| formula | symmetry | theory | remark | result |
|---|---|---|---|---|
| Nb1 O4 Ti1 | I-4m2 | DFT-PBE | - | net moment m per formula unit 0.68 μB |
| Ni23 Y6 | R3m | DFT (r2SCAN) | the magnetic order is undecided | total magnetic moment per formula unit 6.59 μB |